film of RbBr(100) on ScAlO3(100) / r2SCAN+rVV10 with HSE06 band edges / valence offset (film less substrate): -0.268 eV / conduction offset (film less substrate): -1.44 eV
YNi4ZnGa2 (space group R-3m) / r2SCAN / absorption of a small sphere in water (400 to 700 nm): 25 μm²/μm³ / absorption of a small sphere in water (700 to 1350 nm): 4.8 μm²/μm³
TaMnCo4 (space group F-43m, no. 216) / r2SCAN / plasma frequency: 3.78 eV / rms Fermi velocity: 2.85 ×10⁵ m/s / resistivity times mean free path: 10.9 ×10⁻¹⁶ Ω m² / spin polarisation of current: 27 %
Sr2Ni3AgSb4 (space group P-4m2, no. 115) / r2SCAN / permittivity at 633 nm (ε1): -1.6 / permittivity at 633 nm (ε2): 6.7
CIPS (CuInP2S6) (space group Cc) / r2SCAN+rVV10 / shear modulus: 20.8 GPa / Young's modulus: 51.8 GPa / Poisson ratio: 0.25 / density: 3.41 g/cm³ / hydrostatic bulk modulus: 27.3 GPa / universal anisotropy index: 4.1
Fr2(NH3)H2 (space group Cm, no. 8) / r2SCAN / electrons per atom (filled shells, N 2p): 4.4 / band centre from the valence band top (filled shells, N 2p): -5.55 eV / electrons per atom (filled shells, H 1s): 0.9 / band centre from the valence band top (filled shells, H 1s): -2.38 eV
PrSc3(BO3)4 (space group C2/c), (001) surface, ending in 2 O over Sc, from the bulk band edges / HSE06 (remark: 4f levels left out) / surface ionization energy: 7.99 eV
Mn2Co (space group Pnma, no. 62) / r2SCAN / field gradient Vzz (Co): -1.47 ×10²¹ V/m² / field gradient's asymmetry (Co): 0.66 / quadrupole coupling size (Co): 14.9 MHz / highest NQR line (Co): 3.05 MHz
BiCuSF2 (space group Cmcm), electrons / HSE06 with spin–orbit coupling / Seebeck coefficient at 600 K (doping 1e+18 per cm³): -540 μV/K / Seebeck coefficient at 600 K (doping 1e+19 per cm³): -344 μV/K / Seebeck coefficient at 600 K (doping 1e+20 per cm³): -167 μV/K / Seebeck coefficient at 600 K (doping 1e+21 per cm³): -70 μV/K
cubic tantalum monocarbide, +2.25% shear strain between [001] and [110] / HSE12s / calculated band gap: 0.00 eV
Li4V7O12 (space group P-1, no. 2) / r2SCAN+U / density: 4.39 g/cm³ / energy above competing phases: 19 meV/atom
Ni2GaO4 (space group Fd-3m), (100) surface, ending in half a plane of Ga over Ni2O4 / r2SCAN / surface energy: 1.27 J/m²